Calculated properties

Rh2SrSi2 [I4/mmm]
functional: r2SCAN
volume of the unit cell (Z = 2): 179.7 Å³
volume per atom: 17.97 Å³

TiSnBa2O6 [Fm-3m]
functional: rSCAN
volume of the unit cell (40 atoms): 534.8 Å³